DFT results

B₂CoFe (Pmc2₁) was studied in PBE, where its unit-cell volume equals 62.77 Å³ and its number of atoms in the cell equals 8. Within PBEsol, Cu₅NiSn₂ (I4/mmm) is found to have a unit cell volume of 216.3 Å³ and a number of atoms in the cell of 16.